Computed values

Formula & Space group & Functional & Remark & Result \\
\hline
WNbC2 & P-6m2 & PBEsol+SOC & - & unit-cell volume 43.37 Å³; number of formula units Z 1 \\
Mg$_2$PtGa & Fm$\bar{3}$m, no. 225 & r2SCAN & - & unit cell volume 265.1 Å³; number of atoms in the cell 16; volume per atom 16.57 Å³ \\
ordered Sc$_{0.5}$Al$_{0.5}$N & P4/mmm, no. 123 & PBEsol & - & unit cell volume 39.79 Å³; number of atoms in the cell 4 \\
Ag2FeSe2O6 & R-3m & PBEsol & not the ground state & unit cell volume (hexagonal axes) 429.8 Å³; number of formula units Z 3 \\
Ba$_2$NiGe & Cm, no. 8 & r2SCAN & - & volume of the unit cell 290.0 Å³; number of formula units Z 2 \\
V$_3$W$_4$ & R$\bar{3}$, no. 148 & PET-OMAD-S (machine-learned potential) & - & volume of the conventional unit cell (hexagonal axes, Z = 6) 607.4 Å³; volume per atom 14.46 Å³ \\
Li$_2$NiO$_3$ & C2/m, no. 12 & r2SCAN & - & unit cell volume 188.9 Å³; number of atoms in the cell 24; volume per atom 7.870 Å³ \\
HgInPSe & R3m, no. 160 & HSE06+D3 & - & volume of the unit cell (hexagonal axes, 12 atoms) 314.6 Å³ \\
PbGeTe$_4$ & I422, no. 97 & MACE-MPA-0 (machine-learned potential) & - & unit cell volume 374.5 Å³; number of formula units Z 2 \\
Zr$_2$TiO$_6$ & P2$_1$/c, no. 14 & r2SCAN & - & cell volume V (36 atoms) 408.6 Å³ \\
Ba$_2$PbSnO$_6$ & Fm$\bar{3}$m, no. 225 & PBEsol & - & unit cell volume (Z = 4) 594.4 Å³; volume per atom 14.86 Å³ \\
CsScF4 & P4/mmm & r2SCAN & - & unit cell volume 111.4 Å³; number of atoms in the cell 6 \\
Ca$_2$SnZrO$_6$ & Fm$\bar{3}$m, no. 225 & r2SCAN & - & cell volume (Z = 4) 536.4 Å³; volume per atom 13.41 Å³ \\
V$_4$PdZn & P4/mmm, no. 123 & HSE06 & - & unit cell volume 81.33 Å³; number of formula units Z 1; volume per atom 13.55 Å³ \\
AlVO4 & P2/c & CHGNet 0.3.0 (machine-learned potential) & - & unit cell volume (12 atoms) 113.5 Å³; volume per atom 9.461 Å³ \\
Li$_4$BeO$_3$ & Cccm, no. 66 & r2SCAN & - & unit cell volume (32 atoms) 256.6 Å³; volume per atom 8.020 Å³ \\